DFT results

optB88-vdW predicts that HfZrRuZn (space group I4/mmm, no. 139) has a unit cell volume (Z = 4) of 283.6 Å³ and a volume per atom of 17.73 Å³.
PET-OMat-S (machine-learned potential) gives FePdB₂ (space group Amm2, no. 38) a unit cell volume of 74.30 Å³ and a number of atoms in the cell of 8.